Ba3C4Co (space group P-1) by PBEsol+DMFT => electronic specific heat coefficient 19.200 mJ/(mol K²)
CuPd7 (space group Fm-3m) by PBEsol+DMFT => electronic specific heat coefficient 46.896 mJ/(mol K²)
AlCo7 (space group Fm-3m), under biaxial strain of +0.75% in the (001) plane by PBEsol+DMFT => electronic specific heat coefficient 67.616 mJ/(mol K²)
TaVSSe3 (space group P3m1) by PBEsol+DMFT => electronic specific heat coefficient 14.340 mJ/(mol K²)
ZrRuFeSn (space group F-43m), (110) surface, 8.9 Å film by PBEsol+DMFT => electronic specific heat coefficient 27.000 mJ/(mol K²)
GaMn4V3 (space group R-3m) by PBEsol+DMFT => electronic specific heat coefficient 40.960 mJ/(mol K²)
CoCrP2 (space group P2_1/m), (010) surface, 7.7 Å thick by PBEsol+DMFT => electronic specific heat coefficient 22.788 mJ/(mol K²)
Al2B2Ru (space group P4/mbm) by PBEsol+DMFT => electronic specific heat coefficient 3.020 mJ/(mol K²)